compound & space group & method & remark & result \\
\hline
monoclinic Mg8SeSTe6 & Pm & PBEsol & - & cell volume 493.3 Å³; number of atoms in the cell 16; volume per atom 30.83 Å³ \\
monoclinic Nb2WMo2 & C2/m & PET-MAD-S 1.6 (machine-learned potential) & - & cell volume 166.7 Å³; number of formula units Z 2; volume per atom 16.67 Å³ \\
tetragonal V7Pt & I4/mmm & r2SCAN & - & cell volume 213.3 Å³; number of atoms in the cell 16 \\
CoPTe & Pbca & SOGGA & - & cell volume (Z = 8) 385.5 Å³; volume per atom 16.06 Å³ \\
triclinic Ni7PtSi8 & P-1 & r2SCAN+rVV10 & - & cell volume (32 atoms) 392.0 Å³ \\
trigonal Mg2CdZn3S6 & P3m1 & PBEsol & - & cell volume (12 atoms) 203.7 Å³ \\
CuMoO4-III & - & PBEsol & not the ground state & cell volume 131.8 Å³; number of atoms in the cell 12; volume per atom 10.99 Å³ \\
hexagonal BiVSe4 & P-6m2 & PBE+D3(BJ) & - & cell volume (6 atoms) 137.7 Å³; volume per atom 22.95 Å³ \\
SrPt4Sn12 & Im-3 & r2SCAN & - & cell volume (Z = 2) 853.1 Å³ \\
MgLiSn & F-43m & LDA & - & cell volume (Z = 4) 252.2 Å³ \\
orthorhombic SrYV2O6 & Pmn2_1 & PBE+U & - & cell volume (Z = 2) 237.0 Å³; volume per atom 11.85 Å³ \\
monoclinic Sc5Co2 & C2/c & r2SCAN & - & cell volume 549.9 Å³; number of formula units Z 4 \\
tetragonal Mg5ZnSe & P4/mmm & HSE06 & - & cell volume (Z = 1) 156.3 Å³ \\
tetragonal In2AlP2Sb & I-4m2 & r2SCAN & - & cell volume (12 atoms) 318.2 Å³ \\
Cs2SrPbF6 & Fm-3m & PBE & - & cell volume 921.1 Å³; number of formula units Z 4; volume per atom 23.03 Å³ \\
monoclinic MoV3O8 & Cm & r2SCAN & - & cell volume 274.1 Å³; number of atoms in the cell 24 \\
orthorhombic CaGa & Cmcm & PBEsol & - & cell volume (Z = 4) 199.9 Å³; volume per atom 24.99 Å³ \\
MoSi2-type Au2Al & - & AM05 & - & cell volume (Z = 2) 96.28 Å³; volume per atom 16.05 Å³ \\
orthorhombic FeF4 & Fdd2 & r2SCAN+U & - & cell volume 481.6 Å³; number of atoms in the cell 40 \\
MgCd2PAs & P3m1 & LDA & - & cell volume (5 atoms) 101.0 Å³ \\
tetragonal MoO3 & P4/nmm & r2SCAN & - & cell volume (Z = 2) 113.5 Å³ \\
face-centered cubic Cu & - & LDA & - & cell volume (4 atoms) 43.27 Å³ \\
rhombohedral K3NaCuCl6 & R-3m & r2SCAN & - & cell volume (hexagonal axes, Z = 3) 926.5 Å³; volume per atom 28.08 Å³ \\
NbMoAg2Al4 & P-4m2 & PET-OMat-S (machine-learned potential) & - & cell volume 130.3 Å³; number of atoms in the cell 8 \\
chalcopyrite AgGaS2 & I-42d & r2SCAN & - & cell volume (16 atoms) 343.8 Å³; volume per atom 21.49 Å³ \\
hexagonal CoNiAg2 & P-6m2 & EAM (force field) & - & cell volume (Z = 2) 115.2 Å³ \\
Li2BaGeSe2S2 & Fmm2 & r2SCAN & - & cell volume 774.4 Å³; number of atoms in the cell 32 \\
tetragonal Al4As3Sb & I-42m & WC & - & cell volume 779.2 Å³; number of formula units Z 4 \\
orthorhombic Al2Se2ClBr & Pmm2 & PBE+D3(BJ) & - & cell volume (6 atoms) 135.3 Å³; volume per atom 22.55 Å³ \\
monoclinic Zr2WS6 & C2/m & r2SCAN+rVV10 & - & cell volume 377.2 Å³; number of atoms in the cell 18; volume per atom 20.96 Å³ \\
hexagonal HfZrCS & P-6m2 & LDA & - & cell volume 115.4 Å³; number of atoms in the cell 8; volume per atom 14.43 Å³ \\
tetragonal Ca2Ag & I4/mcm & r2SCAN & - & cell volume 372.0 Å³; number of formula units Z 4 \\